First-principles data

## SiPN3 (P21)
r²SCAN results
elastic tensor component C11: 257 GPa
elastic tensor component C12: 29.9 GPa
elastic tensor component C13: 77.0 GPa
elastic tensor component C22: 371 GPa
elastic tensor component C23: 52.5 GPa
elastic tensor component C33: 407 GPa

## MoO3-II (P21/m)
r2SCAN+rVV10 results
elastic tensor component C44: 46.2 GPa
elastic tensor component C55: 42.4 GPa
elastic tensor component C66: 70.7 GPa
elastic tensor component C15: -4.9 GPa
elastic tensor component C25: 7.6 GPa
elastic tensor component C35: 2.7 GPa

## C3H8N10O4 (P-1)
r2SCAN+rVV10 results
elastic tensor component C24: -3.1 GPa
elastic tensor component C25: 1.9 GPa
elastic tensor component C26: -4.1 GPa
elastic tensor component C34: -10.2 GPa
elastic tensor component C35: 5.6 GPa
elastic tensor component C36: -3.9 GPa

## dilithium 4,4'-biphenyldicarboxylate (C14H8Li2O4)
r2SCAN+rVV10 results
elastic tensor component C46: -1.3 GPa

## HgS2O7 (P21/c)
r²SCAN results
elastic tensor component C11: 35.5 GPa
elastic tensor component C12: 17.5 GPa
elastic tensor component C13: 14.5 GPa
elastic tensor component C22: 40.3 GPa
elastic tensor component C23: 13.5 GPa
elastic tensor component C33: 33.1 GPa

## YZn12 (I4/mmm)
r²SCAN results
elastic tensor component C11: 201 GPa
elastic tensor component C12: 34.7 GPa
elastic tensor component C13: 60.2 GPa
elastic tensor component C33: 146 GPa
elastic tensor component C44: 62.9 GPa
elastic tensor component C66: 52.0 GPa

## TmMo6S8 (R-3)
r²SCAN results
elastic tensor component C11: 134 GPa
elastic tensor component C12: 56.0 GPa
elastic tensor component C13: 73.9 GPa
elastic tensor component C33: 256 GPa
elastic tensor component C44: 58.9 GPa
elastic tensor component C14: 20.5 GPa

## Y2Zn2Ga (C2/m)
r²SCAN results
elastic tensor component C11: 109 GPa
elastic tensor component C12: 59.0 GPa
elastic tensor component C13: 41.9 GPa
elastic tensor component C22: 116 GPa
elastic tensor component C23: 55.9 GPa
elastic tensor component C33: 115 GPa

## Cu2AlSe2S (Cc)
r²SCAN results
elastic tensor component C44: 18.2 GPa
elastic tensor component C55: 23.8 GPa
elastic tensor component C66: 29.6 GPa
elastic tensor component C15: 10.5 GPa
elastic tensor component C25: -10.5 GPa
elastic tensor component C35: -0.6 GPa

## olivine-type Mg2GeS4
r²SCAN results
elastic tensor component C44: 30.7 GPa
elastic tensor component C55: 28.7 GPa
elastic tensor component C66: 28.8 GPa

## MnCo3As4 (P2/m)
r²SCAN results
elastic tensor component C11: 211 GPa
elastic tensor component C12: 76.4 GPa
elastic tensor component C13: 72.9 GPa
elastic tensor component C22: 192 GPa
elastic tensor component C23: 73.1 GPa
elastic tensor component C33: 164 GPa

## Ag3SiF7 (Cm)
r²SCAN results
elastic tensor component C44: 19.9 GPa
elastic tensor component C55: 12.6 GPa
elastic tensor component C66: 12.9 GPa
elastic tensor component C15: 0.4 GPa
elastic tensor component C25: -8.3 GPa
elastic tensor component C35: 3.0 GPa

## BaNiP2O7 (P-1)
r2SCAN+U results
elastic tensor component C45: 3.8 GPa
elastic tensor component C46: -0.4 GPa
elastic tensor component C56: -5.7 GPa

## Se2S (P21)
r2SCAN+rVV10 and r2SCAN results
elastic tensor component C44: 8.5 GPa
elastic tensor component C55: 8.9 GPa
elastic tensor component C66: 4.2 GPa
elastic tensor component C15: -0.3 GPa
elastic tensor component C25: 1.3 GPa
elastic tensor component C35: 2.5 GPa

## perovskite SrOsO3 (Pnma)
r²SCAN results
elastic tensor component C44: 62.6 GPa
elastic tensor component C55: 106 GPa
elastic tensor component C66: 63.8 GPa

## Ba7Pt5 (C2/m)
r²SCAN results
elastic tensor component C44: 6.4 GPa
elastic tensor component C55: 12.8 GPa
elastic tensor component C66: 19.3 GPa
elastic tensor component C15: -1.8 GPa
elastic tensor component C25: 0.2 GPa
elastic tensor component C35: 0.1 GPa